Calculated properties

[MACE-MPA-0 (machine-learned potential)] tetragonal MgFe₂Pd₉ (I4/mmm), I4/mmm configuration, 67% heteroatomic pairs: E_form = -0.23 eV atom⁻¹
[DFT-r2SCAN] cubic Ti₃Bi (Pm3̄n): E_form = -0.18 eV atom⁻¹
[DFT-r2SCAN] Sr3Pd8Bi (R3m): E_form = -0.53 eV atom⁻¹
[r²SCAN+rVV10] NaInSb (P-3m1): E_form = -0.35 eV atom⁻¹
[r²SCAN+rVV10] Ca3PtBi2 (Pnma): E_form = -0.99 eV atom⁻¹
[r²SCAN0] Na2In2GeSe6 (Cc): E_form = -0.92 eV atom⁻¹
[DFT-r2SCAN] cubic RhIrGa₂ (Fm3̄m): E_form = -0.59 eV atom⁻¹
[DFT-PBEsol] monoclinic ordered Nb₀.₅Ta₀.₅CuAl₂ (C2): E_form = -0.14 eV atom⁻¹
[r²SCAN+rVV10] Ag2HgSnTe2S2 (C2): E_form = -0.21 eV atom⁻¹
[DFT-r2SCAN] triclinic Cs₂Li₂GeO₄ (P1̄): E_form = -1.98 eV atom⁻¹
[DFT-PBEsol] tetragonal AgHg₂AlS₄ (I4̄2m): E_form = -0.48 eV atom⁻¹
[DFT-r2SCAN] monoclinic Ce₂PuSb₂N₂ (C2/m): E_form = -1.38 eV atom⁻¹